Simulation summary

[r2SCAN meta-GGA] Cu3WAs2 (copper tungsten arsenide) in P-4m2: cell volume V (Z = 1) = 88.03 Å³
[r²SCAN+rVV10] KSc6Te6Se3 in P-31m: cell volume V (16 atoms) = 486.1 Å³, volume per atom = 30.38 Å³
[r2SCAN meta-GGA] NaMo6S8 in R-3: cell volume V (hexagonal axes) = 836.1 Å³, number of formula units Z = 3
[PET-OMAD-S (machine-learned potential)] Pb4SSeTe2 in Imma: cell volume V = 964.4 Å³, number of formula units Z = 4
[r²SCAN+rVV10] Ag2LaAlS4 in I-42m: cell volume V (Z = 2) = 339.4 Å³
[optB88-vdW] Ru-Pt-Al compound RuPtAl2 in Pmmm: cell volume V = 57.02 Å³, number of atoms in the cell = 4
[DFT (PBE)] Au-Ag-In-Ga compound AuAg3In3Ga in Amm2: cell volume V = 328.6 Å³, number of atoms in the cell = 16
[DFT (PBEsol)] MgZn2SbS4 in I-42m: cell volume V (16 atoms) = 362.3 Å³
[r2SCAN meta-GGA] V8Au in I4/mmm: cell volume V = 245.7 Å³, number of atoms in the cell = 18, volume per atom = 13.65 Å³
[EAM (force field)] Fe-Pt-Co compound FePt2Co in P4/mmm: cell volume V = 51.43 Å³, number of atoms in the cell = 4, volume per atom = 12.86 Å³
[DFT-LDA] Zr2AgIn in P4mm: cell volume V (Z = 1) = 80.23 Å³, volume per atom = 20.06 Å³
[DFT (PBEsol)] Sc-Zn compound Sc6Zn7 in R-3m: cell volume V (hexagonal axes) = 687.0 Å³, number of formula units Z = 3
[DFT (PBE)] Ni2Si3P in Pn-3m: cell volume V = 163.7 Å³, number of atoms in the cell = 12
[rev-vdW-DF2] Cu3HfTe4 in Pmc21: cell volume V (Z = 2) = 392.0 Å³
[SevenNet-0 (machine-learned potential)] Sn2GeSi in R3m: cell volume V (hexagonal axes) = 344.6 Å³, number of formula units Z = 3, volume per atom = 28.72 Å³
[r2SCAN meta-GGA] La-Pd-Al compound LaPdAl in Pnma: cell volume V (Z = 4) = 263.9 Å³